crystal; space group; system; theory; result
Fe5Si3; Im-3m, No. 229; Mn dopant on a Fe site (next to 8 Fe), 5% Mn; DFT-r2SCAN; "DOS near EF (about ±0.4 eV) 0.348 states/eV per atom; spin polarisation near the Fermi level 78.45 %; net spin magnetic moment per cell 15 μB; maximum local spin moment 2.900 μB"
Ca2RhAg; Fm-3m, No. 225; -; DFT-r2SCAN; heat of formation -0.30 eV/atom
Sr2OsH6; Fm-3m, No. 225; at 300 K; DFT-r2SCAN; "cubic anharmonic force as a percentage of the harmonic force at classical thermal displacements 19; coherences' conductivity κC as a percentage of total lattice thermal conductivity 1"
LaTi(PO4)2; C2, No. 5; at 300 K; r²SCAN+U; "cubic anharmonic force as a percentage of the harmonic force at classical thermal displacements 13; four-phonon scattering as a percentage of all scattering of heat-carrying phonons 10; coherences' conductivity κC as a percentage of total lattice thermal conductivity 11"
Sr5Sn2P6; Pbam, No. 55; -; the study of doping limits (r²SCAN, against HSE06's band edges); "n-type doping limit below the conduction band minimum -0.645 eV; p-type dopability limit above the valence band edge 0.25 eV"
Sc2MgAl; P4/mmm, No. 123; -; DFT-r2SCAN; "unsigned quadrupole coupling constant (QCC) of Mg 2.87 MHz; highest pure quadrupole resonance frequency of magnesium 0.861 MHz; Vzz at the Al nucleus 0.78 ×10²¹ V/m²; η of the EFG at Al 0.00; unsigned quadrupole coupling constant (QCC) of Al 2.75 MHz; highest pure quadrupole resonance frequency of aluminum 0.825 MHz"
Cs2BaZn3F12; R-3m, No. 166; -; DFT-r2SCAN; "minimum zinc–fluorine bond distance d_min 1.88 angstrom; minimum barium–fluorine bond distance d_min 2.67 angstrom; minimum cesium–fluorine bond distance d_min 2.89 angstrom"
Pm-3m TmMg(100) on P-6m2 WC(10-10), fit 2; -; -; r²SCAN+rVV10; "separation work 3.88 J/m²; minimum atom–atom distance between film and substrate 2.23 angstrom; Φ(TmMg) − Φ(WC) -2.36 eV"